Q: What does r2SCAN+rVV10 give for 1T-titanium(IV) sulfide [P-3m1]?
A: The Θ_D from the first moment of the phonon DOS is 450 K and the widest gap in the phonon density of states is 0 cm⁻¹.
Experiment gives it a Debye temperature of 234 K (powder, calorimetric, from T^3 term, counting one atom per formula unit, low-temperature heat capacity).